DFT results

formula  space group  method  result
tetragonal Ag3 Ba1 Si1  No. 107  r²SCAN  interband contribution to ε2 at 0.5 eV 11; interband contribution to ε2 at 0.75 eV 40; interband contribution to ε2 at 1 eV 27; interband contribution to ε2 at 1.25 eV 16; interband contribution to ε2 at 1.5 eV 18; interband contribution to ε2 at 2 eV 20
monoclinic Au2 La3 Sn4  No. 12  r²SCAN  interband contribution to ε2 at 3 eV 14; interband contribution to ε2 at 5 eV 8.7
LaPd3O4  Pm-3n  r²SCAN  interband contribution to ε2 at 3 eV 6.9; interband contribution to ε2 at 5 eV 4.7
hexagonal Cu1 In3 La3 Pd2  No. 189  r²SCAN  interband contribution to ε2 at 0.5 eV 45; interband contribution to ε2 at 0.75 eV 32; interband contribution to ε2 at 1 eV 32; interband contribution to ε2 at 1.25 eV 38; interband contribution to ε2 at 1.5 eV 29; interband contribution to ε2 at 2 eV 20
hexagonal Al1 Pd2 Sr1  No. 194  r²SCAN  interband contribution to ε2 at 3 eV 6.7; interband contribution to ε2 at 5 eV 4.0
orthorhombic Mg1 Ru1 Zn4  No. 71  r²SCAN  interband contribution to ε2 at 0.5 eV 19; interband contribution to ε2 at 0.75 eV 20; interband contribution to ε2 at 1 eV 14; interband contribution to ε2 at 1.25 eV 22; interband contribution to ε2 at 1.5 eV 18; interband contribution to ε2 at 2 eV 18
Zr5Sn2C3  R-3m  r²SCAN  interband contribution to ε2 at 3 eV 14; interband contribution to ε2 at 5 eV 11
monoclinic Br2 Cu2 S1  No. 12  r²SCAN  interband contribution to ε2 at 3 eV 2.0; interband contribution to ε2 at 5 eV 2.3
monoclinic Ag5 Al4 Ga2  No. 12  r²SCAN  interband contribution to ε2 at 0.5 eV 111; interband contribution to ε2 at 0.75 eV 78; interband contribution to ε2 at 1 eV 63; interband contribution to ε2 at 1.25 eV 53; interband contribution to ε2 at 1.5 eV 45; interband contribution to ε2 at 2 eV 25
NiCuGaAl  F-43m  r²SCAN  interband contribution to ε2 at 0.5 eV 5.5; interband contribution to ε2 at 0.75 eV 3.4; interband contribution to ε2 at 1 eV 3.5; interband contribution to ε2 at 1.25 eV 2.1; interband contribution to ε2 at 1.5 eV 2.2; interband contribution to ε2 at 2 eV 26
La4RuCu  C2/c  r²SCAN  interband contribution to ε2 at 0.5 eV 71; interband contribution to ε2 at 0.75 eV 47; interband contribution to ε2 at 1 eV 37; interband contribution to ε2 at 1.25 eV 25; interband contribution to ε2 at 1.5 eV 20; interband contribution to ε2 at 2 eV 18
CaCu10Ag  Pmmm  r²SCAN  interband contribution to ε2 at 0.5 eV 100; interband contribution to ε2 at 0.75 eV 33; interband contribution to ε2 at 1 eV 21; interband contribution to ε2 at 1.25 eV 21; interband contribution to ε2 at 1.5 eV 20; interband contribution to ε2 at 2 eV 13
monoclinic Ba2 Ir1 Zn2  No. 12  r²SCAN  interband contribution to ε2 at 3 eV 9.4; interband contribution to ε2 at 5 eV 3.3
tetragonal Ga5 Pt1 Ru4  No. 123  r²SCAN  interband contribution to ε2 at 0.5 eV 57; interband contribution to ε2 at 0.75 eV 28; interband contribution to ε2 at 1 eV 17; interband contribution to ε2 at 1.25 eV 8.6; interband contribution to ε2 at 1.5 eV 7.3; interband contribution to ε2 at 2 eV 9.0
rhombohedral Ca2 Mg1 Pt3  No. 166  r²SCAN  interband contribution to ε2 at 0.5 eV 43; interband contribution to ε2 at 0.75 eV 64; interband contribution to ε2 at 1 eV 32; interband contribution to ε2 at 1.25 eV 22; interband contribution to ε2 at 1.5 eV 14; interband contribution to ε2 at 2 eV 16
tetragonal Fe2 O9 Rh1 Sr3  No. 123  r²SCAN+U  interband contribution to ε2 at 0.5 eV 8.6; interband contribution to ε2 at 0.75 eV 6.6; interband contribution to ε2 at 1 eV 7.9; interband contribution to ε2 at 1.25 eV 8.4; interband contribution to ε2 at 1.5 eV 5.5; interband contribution to ε2 at 2 eV 7.5